r2SCAN meta-GGA run on W2AlSi (space group P4mm, tetragonal) finished: volume of the conventional unit cell (Z = 1) = 58.20 Å³, volume per atom = 14.55 Å³
r2SCAN meta-GGA run on Zr2GaN (space group Cm, monoclinic) finished: conventional cell volume (8 atoms) = 129.2 Å³, volume per atom = 16.15 Å³
GGA-PBEsol run on Ti3AuRh2 (space group P4/mmm) finished: cell volume V (Z = 1) = 90.57 Å³
r2SCAN meta-GGA run on Co3Ga2B2 (space group Cmmm, orthorhombic) finished: unit cell volume = 136.2 Å³, number of formula units Z = 2